| formula | symmetry | case | functional | result |
|---|---|---|---|---|
| NaC4 | Immm, #71 | - | optB86b-vdW | density 1.54 g/cm³; energy above competing phases 33 meV/atom; states at Fermi level 0.20 per eV per atom |
| SrInSn4 | Immm | (010) surface, 7.0 Å film | GGA-PBEsol | surface energy 0.71 J/m² |